## CaNiP2O7 [P-1]
r2SCAN+U results
heat capacity Cv at 50 K: 22 J/(mol K)
heat capacity Cv at 100 K: 72 J/(mol K)
heat capacity Cv at 200 K: 140 J/(mol K)
heat capacity Cv at 298 K: 180 J/(mol K)
heat capacity Cv at 600 K: 238 J/(mol K)
heat capacity Cv at 1000 K: 258 J/(mol K)

## glassy zinc indium zirconium gallium oxide (In/(Zn+In+Zr+Ga) = 0.3, Zr/(Zn+In+Zr+Ga) = 0.25, Ga/(Zn+In+Zr+Ga) = 0.11)
r2SCAN+rVV10 results
remark: a learned potential made the glass
vibrational entropy at 300 K: 2.60 k_B per atom
zero-point energy (ZPE): 62.3 meV atom⁻¹

## Ca3HfTa3N8 [R-3m, #166]
DFT (r2SCAN) results
energy above the hull (EAH): 58 meV atom⁻¹
E_coh: 6.46 eV per atom
DOS at the Fermi level: 0.15 per eV per atom
band value of the electronic specific heat coefficient: 5.2 mJ/(mol K²)
mass density: 8.21 g/cm3
formation energy E_f calculated with spin–orbit coupling (SOC): -1.466 eV per atom

## LaPtGa [Pnma]
DFT (r2SCAN) results
vibrational entropy at 50 K: 22.2 J/(mol K)
vibrational entropy at 100 K: 57.3 J/(mol K)
vibrational entropy at 200 K: 103.5 J/(mol K)
vibrational entropy at 298 K: 132.3 J/(mol K)
vibrational entropy at 600 K: 183.9 J/(mol K)
vibrational entropy at 1000 K: 222.0 J/(mol K)

## CrIr3 [Pm-3m, #221], +1.5% shear, axes [110] and [001]
PBEsol+DMFT results
coefficient of the T-linear term in the electronic heat capacity: 16.240 mJ/(mol K²)

## NiBi3Te [P21/m, #11]
r2SCAN+rVV10 results
energy above the hull (EAH): 68 meV atom⁻¹
E_coh: 3.05 eV per atom
DOS at the Fermi level: 0.37 per eV per atom
band value of the electronic specific heat coefficient: 4.35 mJ/(mol K²)
mass density: 9.60 g/cm3
formation energy E_f calculated with spin–orbit coupling (SOC): 0.007 eV per atom

## Sr3Zn2Ge3 [Cmcm, #63]
DFT (r2SCAN) results
energy above the hull (EAH): 79 meV atom⁻¹
E_coh: 3.07 eV per atom
DOS at the Fermi level: 0.04 per eV per atom
band value of the electronic specific heat coefficient: 0.80 mJ/(mol K²)
mass density: 5.23 g/cm3

## LiTiVSe4 [Cm, #8]
DFT (r2SCAN) results
energy above the hull (EAH): 8 meV atom⁻¹
E_coh: 4.22 eV per atom
DOS at the Fermi level: 0.09 per eV per atom
band value of the electronic specific heat coefficient: 1.47 mJ/(mol K²)
mass density: 4.79 g/cm3

## Sr3MgGa [Cmcm, #63]
DFT (r2SCAN) results
energy above the hull (EAH): 65 meV atom⁻¹
E_coh: 2.16 eV per atom
DOS at the Fermi level: 0.69 per eV per atom
band value of the electronic specific heat coefficient: 8.10 mJ/(mol K²)
mass density: 3.22 g/cm3

## MgScCu2 [Fm-3m]
DFT (r2SCAN) results
average linear CTE at 300 K: 15.39 ×10⁻⁶ K⁻¹
thermodynamic Grüneisen parameter γth at 300 K: 1.644
Cp at 300 K: 97.52 J/(mol K)
entropy (298.15 K): 136.64 J/(mol K)

## NiAl3 in which antimony replaces 12 of 24 aluminum atoms
DFT (r2SCAN) results
remark: it fails the test of stability
volume change on formation from the elements: -5.91 %
formation enthalpy: -0.0768 eV/atom
E_hull (compound itself excluded from the hull): 0.33 eV/atom

## TaNiPd6 [I4/mmm, #139]
DFT (r2SCAN) results
energy above the hull (EAH): 26 meV atom⁻¹
E_coh: 4.95 eV per atom
DOS at the Fermi level: 0.34 per eV per atom
band value of the electronic specific heat coefficient: 6.40 mJ/(mol K²)
mass density: 12.5 g/cm3
formation energy E_f calculated with spin–orbit coupling (SOC): -0.302 eV per atom

## LaCuMgSe3 [P21/m, #11]
DFT (r2SCAN) results
heat capacity Cv at 50 K: 55.2 J/(mol K)
heat capacity Cv at 100 K: 107.4 J/(mol K)
heat capacity Cv at 200 K: 136.8 J/(mol K)
heat capacity Cv at 298 K: 143.4 J/(mol K)
heat capacity Cv at 600 K: 148.2 J/(mol K)
heat capacity Cv at 1000 K: 148.8 J/(mol K)

## Ni3Zn2Ge [P-3m1, #164]
DFT (r2SCAN) results
energy above the hull (EAH): 15 meV atom⁻¹
E_coh: 3.71 eV per atom
DOS at the Fermi level: 0.49 per eV per atom
band value of the electronic specific heat coefficient: 6.90 mJ/(mol K²)
mass density: 8.95 g/cm3

## VAu (010) [P21/m, #11], 4.1 Å thick
PBEsol+DMFT results
coefficient of the T-linear term in the electronic heat capacity: 3.278 mJ/(mol K²)

## melt-quenched amorphous Fe–Ga–B (66 at.% Fe, 8 at.% Ga and 26 at.% B)
DFT (r2SCAN) results
remark: a learned potential made the glass
vibrational entropy at 300 K: 2.89 k_B per atom
zero-point energy (ZPE): 52.3 meV atom⁻¹

## Pd7Sb3 [C2/m, #12]
DFT (r2SCAN) results
energy above the hull (EAH): 81 meV atom⁻¹
E_coh: 4.00 eV per atom
DOS at the Fermi level: 0.44 per eV per atom
band value of the electronic specific heat coefficient: 10.3 mJ/(mol K²)
mass density: 10.79 g/cm3
formation energy E_f calculated with spin–orbit coupling (SOC): -0.359 eV per atom

## Cu2FeBr6 [C2/c]
r2SCAN+U+rVV10 results
energy above the hull (EAH): 92 meV atom⁻¹
DOS at the Fermi level: 0.30 per eV per atom
band value of the electronic specific heat coefficient: 6.39 mJ/(mol K²)
mass density: 4.39 g/cm3

## Ba3Ca2Ag2 [C2/m]
DFT (r2SCAN) results
energy above the hull (EAH): 36 meV atom⁻¹
E_coh: 2.43 eV per atom
DOS at the Fermi level: 0.99 per eV per atom
band value of the electronic specific heat coefficient: 16.38 mJ/(mol K²)
mass density: 4.03 g/cm3

## BaMn2Bi2 [I4/mmm, #139]
r2SCAN+rVV10 results
heat capacity Cv at 50 K: 67.5 J/(mol K)
heat capacity Cv at 100 K: 102.0 J/(mol K)
heat capacity Cv at 200 K: 118.0 J/(mol K)
heat capacity Cv at 298 K: 121.5 J/(mol K)
heat capacity Cv at 600 K: 124.0 J/(mol K)
heat capacity Cv at 1000 K: 124.5 J/(mol K)

## ScZr2 [C2/c, #15]
DFT (r2SCAN) results
energy above the hull (EAH): 9 meV atom⁻¹
E_coh: 5.14 eV per atom
DOS at the Fermi level: 0.93 per eV per atom
band value of the electronic specific heat coefficient: 6.60 mJ/(mol K²)
mass density: 5.31 g/cm3

## PbRuO3 [Pnma], at 6 GPa
PBEsol+DMFT results
coefficient of the T-linear term in the electronic heat capacity: 18.750 mJ/(mol K²)

## ZnCr2Te4 [Fd-3m, #227]
r2SCAN+rVV10 results
heat capacity Cv at 50 K: 62.3 J/(mol K)
heat capacity Cv at 100 K: 121.1 J/(mol K)
heat capacity Cv at 200 K: 157.5 J/(mol K)
heat capacity Cv at 298 K: 166.6 J/(mol K)
heat capacity Cv at 600 K: 172.2 J/(mol K)
heat capacity Cv at 1000 K: 173.6 J/(mol K)

## TaVWRu [F-43m, #216]
DFT (r2SCAN) results
energy above the hull (EAH): 72 meV atom⁻¹
E_coh: 6.96 eV per atom
DOS at the Fermi level: 0.31 per eV per atom
band value of the electronic specific heat coefficient: 2.88 mJ/(mol K²)
mass density: 14.21 g/cm3
formation energy E_f calculated with spin–orbit coupling (SOC): -0.227 eV per atom

## CsHSeO4 [P21/c, #14]
DFT (r2SCAN) results
vibrational entropy at 50 K: 37.8 J/(mol K)
vibrational entropy at 100 K: 80.5 J/(mol K)
vibrational entropy at 200 K: 140.7 J/(mol K)
vibrational entropy at 298 K: 184.1 J/(mol K)
vibrational entropy at 600 K: 277.9 J/(mol K)
vibrational entropy at 1000 K: 357.0 J/(mol K)

## VGa [P21/m]
DFT (r2SCAN) results
energy above the hull (EAH): 0.0 meV atom⁻¹
E_coh: 4.06 eV per atom
DOS at the Fermi level: 0.14 per eV per atom
band value of the electronic specific heat coefficient: 0.66 mJ/(mol K²)
mass density: 6.96 g/cm3

## ZrRuAl [Cmcm, #63]
PBEsol+DMFT results
coefficient of the T-linear term in the electronic heat capacity: 4.425 mJ/(mol K²)

## LaY4Sc [C2/m, #12]
DFT (r2SCAN) results
energy above the hull (EAH): 80 meV atom⁻¹
E_coh: 3.99 eV per atom
DOS at the Fermi level: 1.17 per eV per atom
band value of the electronic specific heat coefficient: 16.56 mJ/(mol K²)
mass density: 4.55 g/cm3

## LaAuNiZn [R3m, #160]
PBEsol+DMFT results
coefficient of the T-linear term in the electronic heat capacity: 6.368 mJ/(mol K²)

## Sr3Ag2Zn4 [C2/m, #12]
DFT (r2SCAN) results
energy above the hull (EAH): 14 meV atom⁻¹
E_coh: 2.15 eV per atom
DOS at the Fermi level: 0.66 per eV per atom
band value of the electronic specific heat coefficient: 14.04 mJ/(mol K²)
mass density: 5.31 g/cm3

## Sc2PdAu [P4/mmm]
DFT (r2SCAN) results
energy above the hull (EAH): 10 meV atom⁻¹
E_coh: 4.77 eV per atom
DOS at the Fermi level: 0.65 per eV per atom
band value of the electronic specific heat coefficient: 6.16 mJ/(mol K²)
mass density: 8.76 g/cm3
formation energy E_f calculated with spin–orbit coupling (SOC): -0.895 eV per atom

## Ca2LaPt2 [P21/m]
DFT (r2SCAN) results
energy above the hull (EAH): 72 meV atom⁻¹
E_coh: 4.82 eV per atom
DOS at the Fermi level: 0.44 per eV per atom
band value of the electronic specific heat coefficient: 5.25 mJ/(mol K²)
mass density: 7.28 g/cm3
formation energy E_f calculated with spin–orbit coupling (SOC): -0.890 eV per atom